| compound | space group | method | result |
|---|---|---|---|
| In₂GaAs₂Sb | No. 44 | DFT (PBEsol) | volume of the unit cell 339.1 Å³; number of atoms in the cell 12 |
| CdCl2-type CdBr₂ | - | r2SCAN+D3(BJ) | volume of the unit cell (hexagonal axes) 260.3 Å³; number of atoms in the cell 9 |
| Au₃Se₂ | No. 99 | DFT (PBEsol) | volume of the unit cell 103.2 Å³; number of atoms in the cell 5 |
| TiIr | No. 123 | DFT (PBEsol) | volume of the unit cell (Z = 1) 29.20 Å³; volume per atom 14.60 Å³ |
| Cu₂Ga₂SSe₃ | No. 156 | optB88-vdW | volume of the unit cell (8 atoms) 178.8 Å³; volume per atom 22.35 Å³ |
| YNi₃Mn₂ | No. 191 | DFT (PBEsol) | volume of the unit cell 83.79 Å³; number of atoms in the cell 6 |
| CdGe₂As₂ | No. 166 | r2SCAN+rVV10+SOC | volume of the unit cell (hexagonal axes, 15 atoms) 310.5 Å³; volume per atom 20.70 Å³ |
| tetragonal BiOI | No. 129 | r2SCAN+D4 | volume of the unit cell 149.3 Å³; number of formula units Z 2 |
| Ca2MgN6C6O6 | R-3 | DFT (PBEsol) | volume of the unit cell (hexagonal axes) 627.6 Å³; number of formula units Z 3; volume per atom 9.962 Å³ |
| CaNbAsSe | No. 186 | hybrid DFT (HSE06) | volume of the unit cell (8 atoms) 167.9 Å³; volume per atom 20.99 Å³ |
| tau-AlMn | No. 123 | DFT (LDA) | volume of the unit cell 24.56 Å³; number of formula units Z 1 |
| Mg4Zn3Ga4 | P2/m | DFT (r2SCAN) | volume of the unit cell (Z = 1) 195.5 Å³ |